First-principles data

With r2SCAN, we obtain for TlMnRhSe3 [R3m, #160] a unit cell volume (hexagonal axes) of 423.9 Å³ and a number of atoms in the cell of 18.
With r2SCAN, we obtain for LiAg3O2 [Ibam, #72] a unit cell volume (24 atoms) of 335.5 Å³ and a volume per atom of 13.98 Å³.
With r²SCAN+U, we obtain for Cu6MgOF11 [P1, #1] a unit cell volume (Z = 1) of 226.3 Å³ and a volume per atom of 11.91 Å³.
With PBEsol, we obtain for Sc2InN3 [Immm] a unit cell volume (Z = 2) of 139.3 Å³.